{"compound": "Mg1 P2", "space_group": "Cmce, No. 64", "system": "calculated at 300 K", "method": "r2SCAN meta-GGA", "phonon thermal conductivity in the a direction inside one 100 nm grain [W m⁻¹ K⁻¹]": 2.9, "b-axis lattice thermal conductivity of a single 100 nm grain [W m⁻¹ K⁻¹]": 2.2, "grain-interior phonon thermal conductivity parallel to c at 100 nm grain size [W m⁻¹ K⁻¹]": 2.6}
{"compound": "Al2 Hf1 Pd8", "space_group": "Immm, No. 71", "method": "r2SCAN meta-GGA", "N_5d(E_F) of Hf in states/(eV·Hf atom)": 0.53, "N_4d(E_F) of Pd in states/(eV·Pd atom)": 0.18, "N_3p(E_F) of Al in states/(eV·Al atom)": 0.35}
{"compound": "As6 Bi1 K3 Se12", "space_group": "P-3, No. 147", "method": "r2SCAN+rVV10", "occupied As 4s band center relative to the valence band maximum [eV]": -10.43, "electron occupation of the 4p subshell per arsenic atom": 2.9, "electron occupation of the 4p subshell per selenium atom": 4.4, "occupied Se 4p band center relative to the valence band maximum [eV]": -2.27}
{"compound": "AlRu2O6", "space_group": "P321", "method": "r2SCAN meta-GGA", "N(E_F) [per eV per atom]": 0.17}
{"compound": "Al1 O6 Ti2 V1", "space_group": "P1, No. 1", "method": "r2SCAN+U", "principal component of the electric field gradient at the aluminum site [×10²¹ V/m²]": -0.25, "EFG asymmetry parameter η at the Al site": 0.94, "magnitude of e²qQ/h at the Al site [MHz]": 0.870, "highest-frequency Al NQR line [MHz]": 0.232, "principal component of the electric field gradient at the vanadium site [×10²¹ V/m²]": 0.42, "EFG asymmetry parameter η at the V site": 0.28}
{"compound": "HgF2 (mercury(II) fluoride)", "space_group": "Pnma, No. 62", "method": "PET-MAD-S 1.6 (machine-learned potential)", "remark": "without LO-TO splitting", "top zone-centre optical mode [cm^-1]": 374}
{"compound": "BaMg2Pt", "space_group": "Cmcm", "method": "r2SCAN meta-GGA", "elastic shear modulus [GPa]": 21.0, "tensile modulus [GPa]": 53.3, "Poisson's coefficient ν": 0.27, "ρ [g/cm3]": 5.89, "bulk modulus of elasticity [GPa]": 37.0, "universal elastic anisotropy (A_U)": 0.30}
{"compound": "Hf1 Mn2 O9 Sr3", "space_group": "P-3m1, No. 164", "method": "HSE06 hybrid DFT", "computed E_g [eV]": 3.17}
{"compound": "NdB3O6 (neodymium metaborate)", "space_group": "C2/c, No. 15", "system": "O self-interstitial", "method": "r2SCAN with HSE06 band edges", "remark": "further charges may be stable", "E_ZPL (electron capture, initial charge -1) [eV]": 5.18, "Franck-Condon shift d_FC for capture of an electron by a center of charge -1 [eV]": 1.68, "mean energy of the phonons coupled to electron capture by a center of charge -1 [meV]": 92, "lower bound to the Huang-Rhys S factor for electron capture at a centre in charge state -1": 18.4, "classical electron capture barrier ΔE_b (initial charge -1) [eV]": 1.82, "PL band maximum ħω_max for radiative capture of a CBM electron in charge state -1 [eV]": 3.50}
{"compound": "Ti5B2Sb", "space_group": "I4/mcm", "method": "r2SCAN meta-GGA", "N_3d(E_F) of Ti in states/(eV·Ti atom)": 1.24, "N_2p(E_F) of B in states/(eV·B atom)": 0.10, "N_5s(E_F) of Sb in states/(eV·Sb atom)": 0.010, "N_5p(E_F) of Sb in states/(eV·Sb atom)": 0.059}
{"compound": "ordered CdSn0.5Si0.5As2", "space_group": "I-4, No. 82", "method": "BEEF-vdW", "E_form [eV atom⁻¹]": -0.11}
{"compound": "amorphous Si72Ca16P6Ti6 oxide", "method": "r2SCAN+rVV10", "remark": "a learned potential made the glass; this method failed its lab check; its conductivities tend to be low", "κ_AF at 100 K [W m⁻¹ K⁻¹]": 0.423, "κ_AF at 150 K [W m⁻¹ K⁻¹]": 0.581, "κ_AF at 200 K [W m⁻¹ K⁻¹]": 0.689, "κ_AF at 250 K [W m⁻¹ K⁻¹]": 0.767, "κ_AF at 400 K [W m⁻¹ K⁻¹]": 0.905, "κ_AF at 500 K [W m⁻¹ K⁻¹]": 0.955}